vdW-DF gives Pd3Te2 (R32, #155) a unit cell volume (hexagonal axes) of 358.0 Å³ and a number of atoms in the cell of 15. r²SCAN predicts that PaOs2 (Fd-3m, #227) has a unit cell volume (Z = 8) of 430.8 Å³ and a volume per atom of 17.95 Å³. PBE predicts that ZnO has a unit cell volume (4 atoms) of 49.38 Å³ and a volume per atom of 12.35 Å³. PET-OMat-S (machine-learned potential) predicts that Cu2AgSn (Fm-3m, #225) has a unit cell volume of 257.9 Å³ and a number of atoms in the cell of 16. r²SCAN predicts that Rb3CoRh2S6 (C2/m, #12) has a unit cell volume of 492.5 Å³ and a number of atoms in the cell of 24. LDA gives CdHgS2 (P-4m2, #115) a unit cell volume of 97.22 Å³ and a number of formula units Z of 1. r²SCAN predicts that SrMg2InGa (I4mm, #107) has a unit cell volume of 260.3 Å³ and a number of atoms in the cell of 10. SG4 gives Cu2CdGeTeSSe2 (Cm, #8) a unit cell volume of 366.6 Å³ and a number of formula units Z of 2. PET-MAD-S 1.6 (machine-learned potential) predicts that BaAs2 (P6/mmm) has a unit cell volume of 85.89 Å³, a number of atoms in the cell of 3 and a volume per atom of 28.63 Å³. r2SCAN+rVV10 predicts that BeGeSb2 (I-42d) has a unit cell volume (Z = 4) of 401.3 Å³. LDA predicts that B1 AlN has a unit cell volume (8 atoms) of 64.72 Å³. PBE+D3(BJ) gives TaW2ZrS8 (Pmm2, #25) a unit cell volume (Z = 1) of 224.2 Å³.